{"compound": "TiAsS4", "space_group": "P2/m", "method": "r²SCAN+rVV10", "theoretical bandgap in the monolayer limit [eV]": 0.00}
{"compound": "C10H12CdN4O4", "space_group": "P-1", "method": "r²SCAN+rVV10", "theoretical bandgap in the monolayer limit [eV]": 4.27}
{"compound": "Pd3P2S8", "space_group": "P-3m1", "method": "HSE06", "theoretical bandgap in the monolayer limit [eV]": 3.00}
{"compound": "MnFeSe2", "space_group": "P-4m2", "method": "r²SCAN+rVV10", "theoretical bandgap in the monolayer limit [eV]": 0.62}
{"compound": "WSe2", "space_group": "P6_3mc", "method": "HSE06", "theoretical bandgap in the monolayer limit [eV]": 2.02}
{"compound": "NiSrBaGe", "space_group": "R3m", "method": "r²SCAN+rVV10", "theoretical bandgap in the monolayer limit [eV]": 0.00}
{"compound": "In2ZnSeS3", "space_group": "P2/m", "method": "HSE06", "theoretical bandgap in the monolayer limit [eV]": 2.40}
{"compound": "PdS2", "space_group": "P21/c", "method": "HSE06", "theoretical bandgap in the monolayer limit [eV]": 2.25}
{"compound": "C4H6N2O7SSr", "space_group": "P-1", "method": "HSE06", "theoretical bandgap in the monolayer limit [eV]": 4.43}
{"compound": "Ba2Ni2Ge", "space_group": "R-3m", "method": "r²SCAN+rVV10", "theoretical bandgap in the monolayer limit [eV]": 0.00}